Mo3N2 in R-3m by r²SCAN => reflectance (λ = 450 nm) 47 %, reflectance (λ = 550 nm) 50 %, reflectance (λ = 633 nm) 48 %, reflectance (λ = 650 nm) 48 %
Ag2Bi2In in P21/m by r2SCAN+rVV10 => reflectance (λ = 450 nm) 76 %, reflectance (λ = 550 nm) 75 %, reflectance (λ = 633 nm) 75 %, reflectance (λ = 650 nm) 76 %
IrNb4Ti4 in I4/mmm by r²SCAN => reflectance (λ = 450 nm) 55 %, reflectance (λ = 550 nm) 59 %, reflectance (λ = 633 nm) 63 %, reflectance (λ = 650 nm) 63 %
TaMnFe in Imma by r²SCAN => reflectance (λ = 450 nm) 55 %, reflectance (λ = 550 nm) 61 %, reflectance (λ = 633 nm) 63 %, reflectance (λ = 650 nm) 63 %
MnIrSi in P-62m by r²SCAN => reflectance (λ = 450 nm) 42 %, reflectance (λ = 550 nm) 47 %, reflectance (λ = 633 nm) 48 %, reflectance (λ = 650 nm) 50 %
Ga4Ni3Y2Zn in P-4m2 by r²SCAN => reflectance (λ = 450 nm) 44 %, reflectance (λ = 550 nm) 50 %, reflectance (λ = 633 nm) 62 %, reflectance (λ = 650 nm) 63 %
AlRu2Si in P4/mmm by r²SCAN => reflectance (λ = 450 nm) 38 %, reflectance (λ = 550 nm) 31 %, reflectance (λ = 633 nm) 21 %, reflectance (λ = 650 nm) 19 %
Ga2Ge2La3 in C2/m by r²SCAN => reflectance (λ = 450 nm) 45 %, reflectance (λ = 550 nm) 47 %, reflectance (λ = 633 nm) 48 %, reflectance (λ = 650 nm) 48 %
SrAu2In2 in P4/nmm by r²SCAN => reflectance (λ = 450 nm) 64 %, reflectance (λ = 550 nm) 71 %, reflectance (λ = 633 nm) 73 %, reflectance (λ = 650 nm) 73 %
Nb4Zr in C2/m by r²SCAN => reflectance (λ = 450 nm) 53 %, reflectance (λ = 550 nm) 52 %, reflectance (λ = 633 nm) 58 %, reflectance (λ = 650 nm) 60 %
BaSiZn in P63/mmc by r²SCAN => reflectance (λ = 450 nm) 36 %, reflectance (λ = 550 nm) 31 %, reflectance (λ = 633 nm) 42 %, reflectance (λ = 650 nm) 44 %
LaMg3Sn2 in C2/m by r²SCAN => reflectance (λ = 450 nm) 59 %, reflectance (λ = 550 nm) 55 %, reflectance (λ = 633 nm) 53 %, reflectance (λ = 650 nm) 53 %
BaRhZn3 in Imma by r²SCAN => reflectance (λ = 450 nm) 37 %, reflectance (λ = 550 nm) 44 %, reflectance (λ = 633 nm) 42 %, reflectance (λ = 650 nm) 42 %
Cr2TeSe2 in Immm by r²SCAN => reflectance (λ = 450 nm) 42 %, reflectance (λ = 550 nm) 36 %, reflectance (λ = 633 nm) 36 %, reflectance (λ = 650 nm) 38 %
Ge3Si3Y10 in P-62m by r²SCAN => reflectance (λ = 450 nm) 48 %, reflectance (λ = 550 nm) 44 %, reflectance (λ = 633 nm) 47 %, reflectance (λ = 650 nm) 47 %
Ca3Cu2In3 in C2/m by r²SCAN => reflectance (λ = 450 nm) 52 %, reflectance (λ = 550 nm) 59 %, reflectance (λ = 633 nm) 61 %, reflectance (λ = 650 nm) 62 %
La5Cu2Au3Al15 in I4mm by r²SCAN => reflectance (λ = 450 nm) 55 %, reflectance (λ = 550 nm) 57 %, reflectance (λ = 633 nm) 60 %, reflectance (λ = 650 nm) 60 %
HgPu2O2 in I4/mmm by r²SCAN => reflectance (λ = 450 nm) 24 %, reflectance (λ = 550 nm) 43 %, reflectance (λ = 633 nm) 51 %, reflectance (λ = 650 nm) 53 %
CaGe3La in Cmcm by r²SCAN => reflectance (λ = 450 nm) 44 %, reflectance (λ = 550 nm) 44 %, reflectance (λ = 633 nm) 47 %, reflectance (λ = 650 nm) 49 %
IrRhTe4 in P2/m by r2SCAN+rVV10 => reflectance (λ = 450 nm) 53 %, reflectance (λ = 550 nm) 51 %, reflectance (λ = 633 nm) 50 %, reflectance (λ = 650 nm) 50 %
CaGeSn2 in P4/mmm by r²SCAN => reflectance (λ = 450 nm) 81 %, reflectance (λ = 550 nm) 82 %, reflectance (λ = 633 nm) 81 %, reflectance (λ = 650 nm) 82 %
CoNi2Ti in P4/mmm by r²SCAN => reflectance (λ = 450 nm) 65 %, reflectance (λ = 550 nm) 70 %, reflectance (λ = 633 nm) 69 %, reflectance (λ = 650 nm) 69 %
YRhIrB2 in I-4m2 by r²SCAN => reflectance (λ = 450 nm) 41 %, reflectance (λ = 550 nm) 42 %, reflectance (λ = 633 nm) 45 %, reflectance (λ = 650 nm) 47 %
CuNb6Ru5 in Immm by r²SCAN => reflectance (λ = 450 nm) 60 %, reflectance (λ = 550 nm) 59 %, reflectance (λ = 633 nm) 59 %, reflectance (λ = 650 nm) 59 %
AsHoS in Pnma by r²SCAN => reflectance (λ = 450 nm) 35 %, reflectance (λ = 550 nm) 45 %, reflectance (λ = 633 nm) 50 %, reflectance (λ = 650 nm) 51 %
PSi3Te4Y8 in R-3m by r2SCAN+rVV10 => reflectance (λ = 450 nm) 33 %, reflectance (λ = 550 nm) 35 %, reflectance (λ = 633 nm) 38 %, reflectance (λ = 650 nm) 39 %
HfZr2Sn in P4/mmm by r²SCAN => reflectance (λ = 450 nm) 52 %, reflectance (λ = 550 nm) 47 %, reflectance (λ = 633 nm) 53 %, reflectance (λ = 650 nm) 58 %
AgBa2Se3 in Cmcm by r2SCAN+rVV10 => reflectance (λ = 450 nm) 18 %, reflectance (λ = 550 nm) 12 %, reflectance (λ = 633 nm) 8 %, reflectance (λ = 650 nm) 8 %
Pt2Y4Zn5 in P2/m by r²SCAN => reflectance (λ = 450 nm) 51 %, reflectance (λ = 550 nm) 53 %, reflectance (λ = 633 nm) 62 %, reflectance (λ = 650 nm) 63 %
B2GaNi8 in C2/m by r²SCAN => reflectance (λ = 450 nm) 52 %, reflectance (λ = 550 nm) 58 %, reflectance (λ = 633 nm) 62 %, reflectance (λ = 650 nm) 63 %
Mo3Ta2 in P4/mmm by r²SCAN => reflectance (λ = 450 nm) 52 %, reflectance (λ = 550 nm) 54 %, reflectance (λ = 633 nm) 57 %, reflectance (λ = 650 nm) 58 %
Mg2Rh3Ga in Cmmm by r²SCAN => reflectance (λ = 450 nm) 50 %, reflectance (λ = 550 nm) 52 %, reflectance (λ = 633 nm) 53 %, reflectance (λ = 650 nm) 53 %